Simulation summary

zirconium-oxygen glass (33.3 at.% Zr and 66.7 at.% O), bromine incorporated on the oxygen site (Br(O)) / DFT-HSE06 (remark: this method missed its lab check; a learned potential made the glass) / σ of the vertical level E − E_V over sites, q = 0 → +1 0.38 eV
lanthanum-oxygen glass (40 at.% La and 60 at.% O), vacancy on the oxygen site (V(O)) / DFT-HSE06 (remark: this method missed its lab check; a learned potential made the glass) / σ of the vertical level E − E_V over sites, q = +1 → +2 0.26 eV / σ of the vertical level E − E_V over sites, q = +1 → 0 0.13 eV
silicon-nitrogen-oxygen glass (36.4 at.% Si, 18.2 at.% N and 45.5 at.% O), interstitial chlorine (Cl(i)) / DFT-HSE06 (remark: this method missed its lab check in oxides; a learned potential made the glass; HSE06 spreads holes too much in silica) / σ of the vertical level E − E_V over sites, q = +1 → 0 0.43 eV / σ of the vertical level E − E_V over sites, q = 0 → -1 0.65 eV
silicon-oxygen glass (33.3 at.% Si and 66.7 at.% O), hafnium incorporated on the silicon site (Hf(Si)) / DFT-HSE06 (remark: this method missed its lab check; a learned potential made the glass; HSE06 spreads holes too much in silica) / σ of the vertical level E − E_V over sites, q = +1 → 0 0.39 eV / σ of the vertical level E − E_V over sites, q = -1 → 0 0.65 eV
tantalum-oxygen glass (28.6 at.% Ta and 71.4 at.% O), copper incorporated on the tantalum site (Cu(Ta)) / DFT-HSE06 (remark: this method missed its lab check; a learned potential made the glass) / σ of the vertical level E − E_V over sites, q = -1 → -2 0.24 eV / σ of the vertical level E − E_V over sites, q = -2 → -3 0.34 eV / σ of the vertical level E − E_V over sites, q = -3 → -2 0.23 eV / σ of the vertical level E − E_V over sites, q = -4 → -3 0.61 eV
indium-gallium-zinc-oxygen glass (14.3 at.% In, 14.3 at.% Ga, 14.3 at.% Zn and 57.1 at.% O), arsenic incorporated on the indium site (As(In)) / DFT-HSE06 (remark: this method missed its lab check; a learned potential made the glass; often inside a band) / σ of the vertical level E − E_V over sites, q = +1 → 0 0.24 eV
tin-oxygen glass (33.3 at.% Sn and 66.7 at.% O), oxygen interstitial (O(i)) / DFT-HSE06 (remark: this method missed its lab check; a learned potential made the glass; only 3 of 6 sites gave a value) / σ of the vertical level E − E_V over sites, q = 0 → +1 0.17 eV / σ of the vertical level E − E_V over sites, q = -2 → -1 0.12 eV
amorphous Hf2Si2O5N2, interstitial Cu / DFT-HSE06 (remark: this method missed its lab check in oxides; a learned potential made the glass) / σ of the vertical level E − E_V over sites, q = +2 → +1 0.61 eV / σ of the vertical level E − E_V over sites, q = 0 → +1 0.65 eV / σ of the vertical level E − E_V over sites, q = 0 → -1 0.41 eV / σ of the vertical level E − E_V over sites, q = -1 → 0 0.63 eV
aluminum-magnesium-oxygen glass (28.6 at.% Al, 14.3 at.% Mg and 57.1 at.% O), interstitial chlorine (Cl(i)) / DFT-HSE06 (remark: this method missed its lab check; a learned potential made the glass) / σ of the vertical level E − E_V over sites, q = 0 → -1 0.33 eV
hafnium-silicon-oxygen glass (16.7 at.% Hf, 16.7 at.% Si and 66.7 at.% O), aluminum incorporated on the silicon site (Al(Si)) / DFT-HSE06 (remark: this method missed its lab check; a learned potential made the glass; only 2 of 6 sites gave a value) / σ of the vertical level E − E_V over sites, q = -1 → 0 0.07 eV
silicon-nitrogen-oxygen glass (40 at.% Si, 40 at.% N and 20 at.% O), interstitial copper (Cu(i)) / DFT-HSE06 (remark: this method missed its lab check in oxides; a learned potential made the glass) / σ of the vertical level E − E_V over sites, q = +2 → +1 0.23 eV / σ of the vertical level E − E_V over sites, q = 0 → +1 0.64 eV / σ of the vertical level E − E_V over sites, q = 0 → -1 0.49 eV / σ of the vertical level E − E_V over sites, q = -1 → 0 0.79 eV
Si3N4 glass, platinum incorporated on the silicon site (Pt(Si)) / DFT-HSE06 (remark: this method missed its lab check in oxides; a learned potential made the glass; often inside a band) / σ of the vertical level E − E_V over sites, q = -2 → -3 0.43 eV
gallium-oxygen glass (40 at.% Ga and 60 at.% O), fluorine incorporated on the oxygen site (F(O)) / DFT-HSE06 (remark: this method missed its lab check; a learned potential made the glass; only 3 of 6 sites gave a value) / σ of the vertical level E − E_V over sites, q = -1 → 0 0.64 eV
lanthanum-aluminum-oxygen glass (20 at.% La, 20 at.% Al and 60 at.% O), interstitial carbon (C(i)) / DFT-HSE06 (remark: this method missed its lab check; a learned potential made the glass) / σ of the vertical level E − E_V over sites, q = -1 → 0 0.41 eV / σ of the vertical level E − E_V over sites, q = -2 → -1 0.29 eV / σ of the vertical level E − E_V over sites, q = -3 → -2 0.51 eV / σ of the vertical level E − E_V over sites, q = -3 → -4 0.27 eV / σ of the vertical level E − E_V over sites, q = -4 → -3 0.52 eV
aluminum-silicon-oxygen glass (25 at.% Al, 12.5 at.% Si and 62.5 at.% O), chromium incorporated on the aluminum site (Cr(Al)) / DFT-HSE06 (remark: this method missed its lab check; a learned potential made the glass; HSE06 spreads holes too much in silica; often inside a band) / σ of the vertical level E − E_V over sites, q = 0 → +1 0.37 eV
lanthanum-silicon-oxygen glass (18.2 at.% La, 18.2 at.% Si and 63.6 at.% O), hafnium incorporated on the lanthanum site (Hf(La)) / DFT-HSE06 (remark: this method missed its lab check; a learned potential made the glass; only 2 of 6 sites gave a value) / σ of the vertical level E − E_V over sites, q = 0 → -1 0.31 eV